Simulation summary

At the r²SCAN+U+rVV10 level, triclinic CrTa2F12 [P-1] shows an other spins edge below the valence band top of 4.90 eV and an other spins edge above the conduction band bottom of 0.20 eV.
According to r²SCAN+U+rVV10, monoclinic Pb2Mn3O8 [C2/m] has an other spins edge below the valence band top of 0.02 eV and an other spins edge above the conduction band bottom of 0.73 eV.
At the r²SCAN+U level, quadruple perovskite CaCu3Mn4O12 [Im-3] shows an other spins edge below the valence band top of 0.45 eV and an other spins edge above the conduction band bottom of 1.38 eV.
At the r²SCAN+U level, triclinic K3MgTi7O16 [P1] shows an other spins edge below the valence band top of 3.02 eV and an other spins edge above the conduction band bottom of 0.02 eV.
According to r²SCAN, rhombohedral La3GdZr4O14 [R-3m] has an other spins edge below the valence band top of 0.04 eV and an other spins edge above the conduction band bottom of 0.04 eV.
According to r²SCAN+U, cubic Rb4CaPu3O12 [Im-3m] has an other spins edge below the valence band top of 0.77 eV and an other spins edge above the conduction band bottom of 0.80 eV.
At the r²SCAN+rVV10 level, orthorhombic BaAuPuTe3 [Cmcm] shows an other spins edge below the valence band top of 0.45 eV and an other spins edge above the conduction band bottom of 0.76 eV.
At the r²SCAN level, rhombohedral Ta8O13(SO4)8 [R-3] shows an other spins edge below the valence band top of 1.35 eV and an other spins edge above the conduction band bottom of 0.00 eV.
According to r²SCAN+U, Ca2AlMoO6 [P21/c] has an other spins edge below the valence band top of 1.71 eV and an other spins edge above the conduction band bottom of 0.58 eV.
At the r²SCAN+U level, monoclinic LaBi3Mn4O12 [Pm] shows an other spins edge below the valence band top of 0.84 eV and an other spins edge above the conduction band bottom of 2.07 eV.
At the r²SCAN+U+rVV10 level, triclinic CaCr2F12 [P-1] shows an other spins edge below the valence band top of 1.42 eV and an other spins edge above the conduction band bottom of 0.87 eV.